Computed values

compound	symmetry	functional	result
ZnIr4La2Si3	P-4m2	r²SCAN	unit cell volume 177.6 Å³; number of atoms in the cell 10
Al2BaSe4	I422	r2SCAN+rVV10	unit cell volume (14 atoms) 398.9 Å³